| formula | space group | system | method | E_m (3D) [eV] |
|---|---|---|---|---|
| O2 Ti1 | I4₁/amd, no. 141 | Cuᵢ diffusion, anatase, +1 charge state | r2SCAN | 0.57 |